Simulation summary

- La5RuTe2(010) surface (space group No. 55), outermost layer La, subsurface Te: r2SCAN+rVV10 E_surf 0.8 J/m²
- KCuZrTe2Se (space group No. 63): r2SCAN+rVV10 fraction of incident sunlight absorbed by an opaque specimen 66 %, T_vis of a 10 nm film 35 %, width of the hyperbolic frequency range 0.00 eV, mean interband ε″ (800–2500 nm) 5.3
- B8P4Br6 (space group No. 2): r2SCAN+rVV10 shifted to the HSE06 gap direct-transition absorption onset at α = 1 × 10⁴ cm⁻¹ 4.42 eV, calculated offset of the absorption onset above the band gap 0.23 eV, direct-transition absorption onset at α = 10 × 10⁴ cm⁻¹ 4.70 eV, direct absorption coefficient at 589 nm 0.00 per μm, ideal solar cell efficiency for a 0.5 μm thick absorber with direct absorption only 0.0 %
- SrSn3S4 (space group No. 6): r2SCAN+rVV10 mean Bader charge on strontium atoms 1.52 e, mean Bader charge on tin atoms 1.00 e, mean Bader charge on sulfur atoms -1.13 e
- SnSbTeSe2 (space group No. 11): r2SCAN+rVV10 ε″ (interband, 3 eV) 25, ε″ (interband, 5 eV) 6.7
- ordered LiMg0.5Hg1.5 (space group No. 123): r2SCAN meta-GGA 5d-projected local density of states at the Fermi level per eV per mercury atom 0.008
- Cs2Ba3(P2O7)2 (space group No. 19): BEEF-vdW ΔEf -2.7 eV/atom
- Hg2SiTe4 (space group No. 82): r2SCAN+rVV10 shear modulus μ 17 GPa, elastic modulus (E) 44 GPa
- AgMgGaTe3(010) surface (space group No. 8): r2SCAN+rVV10 valence band maximum below the vacuum level 5.4 eV
- Tb6RhBr10 (space group P-1): HSE06 hybrid DFT (remark: 4f levels left out) calculated E_gap 0.4 eV
- NaFeNbS3 (space group No. 11): r2SCAN meta-GGA hole effective mass along the b axis 0.49 m_0, hole effective mass mh* at 4° to the [101] axis 7.2 m_0, hole effective mass mh* at 16° to the [10−1] axis 33 m_0
- K2CdGeSe4 (space group No. 121): r2SCAN+rVV10 mean atomic volume 27 Å³ per atom
- TiIr3 (space group No. 194): MACE-MPA-0 (machine-learned potential) elastic stiffness coefficient c44 104.6 GPa, Poisson's ratio (Hill) 0.306, longitudinal sound speed in the polycrystalline material 5.237 km/s, S-wave velocity of the polycrystalline material 2.771 km/s, elastic-constant Debye temperature TD 378.5 K
- Sr2FeRh2 (space group No. 15): r2SCAN meta-GGA plasma energy ħω_p 2.32 eV, RMS Fermi velocity 3.24 ×10⁵ m/s, electrical resistivity times electron MFP 31.8 ×10⁻¹⁶ Ω m², min. plasma freq. 1.35 eV, maximum plasma energy ħω_p 2.73 eV, ρλ product along the best axis 23.7 ×10⁻¹⁶ Ω m²
- Lu7BiMo4O24 (space group No. 3), temperature: 300: HSE06 hybrid DFT lattice thermal conductivity along the most conductive direction at room temperature from the Boltzmann transport equation with HSE06 1.48 W/m·K, average isotopically pure lattice thermal conductivity at room temperature (BTE, HSE06) 1.39 W/m·K, HSE06-BTE ratio of four-phonon to total scattering for heat-conducting modes at room temperature 14.2 %, phonon mean free path at which the normalized cumulative κL reaches 0.5 (BTE with HSE06, T = 300 K) 7.0 nm, BTE-calculated a-axis lattice thermal conductivity κL at room temperature at the HSE06 level 1.35 W/m·K, lattice thermal conductivity along the b axis at room temperature from the Boltzmann transport equation with HSE06 1.47 W/m·K
- K2SrCeSe4 (space group No. 10), at 300 K: r2SCAN+rVV10 lattice thermal conductivity κL of an individual 100 nm crystallite along the a axis 2.6 W/m·K, grain-interior phonon thermal conductivity parallel to b at 100 nm grain size 3.6 W/m·K, κL ∥ c (within one 100 nm grain) 1.6 W/m·K